{"formula": "Au3AsSeS2", "sg": "Cm", "xc": "r²SCAN+rVV10", "unit cell volume [Å³]": 314.3, "number of atoms in the cell": 14, "volume per atom [Å³]": 22.45}
{"formula": "CaSn2S3", "sg": "I4/mmm", "xc": "HSE", "unit cell volume [Å³]": 291.6, "number of formula units Z": 2}
{"formula": "CrCo3", "sg": "Pm-3m", "xc": "rSCAN", "unit cell volume [Å³]": 40.57, "number of formula units Z": 1}
{"formula": "Ba2F2ClBr", "sg": "P4mm", "xc": "PET-MAD-S 1.6 (machine-learned potential)", "unit cell volume (6 atoms) [Å³]": 147.3}
{"formula": "Pb3ZrTi2O9", "sg": "Pmm2", "xc": "LAK", "unit cell volume (15 atoms) [Å³]": 213.6}
{"formula": "Ca2MgAg", "sg": "Cmmm", "xc": "DFT-LDA", "unit cell volume (Z = 2) [Å³]": 203.2}
{"formula": "Al7Sb5As2", "sg": "R3m", "xc": "GGA-PBEsol", "unit cell volume (hexagonal axes) [Å³]": 1153, "number of atoms in the cell": 42}
{"formula": "La2Yb", "sg": "P-3m1", "xc": "r²SCAN", "unit cell volume (3 atoms) [Å³]": 112.1}
{"formula": "Mn4Sn2CN", "sg": "P-3m1", "xc": "PET-OMat-S (machine-learned potential)", "unit cell volume [Å³]": 100.5, "number of formula units Z": 1}
{"formula": "Pt2OCl2", "sg": "I41/amd", "xc": "MACE-MPA-0 (machine-learned potential)", "unit cell volume (Z = 4) [Å³]": 437.5}
{"formula": "LiTi4N4", "sg": "I4/m", "xc": "r²SCAN", "unit cell volume (Z = 2) [Å³]": 189.4}
{"formula": "InGaPSb", "sg": "Pmm2", "xc": "GGA-PBE", "unit cell volume [Å³]": 114.3, "number of formula units Z": 1, "volume per atom [Å³]": 28.58}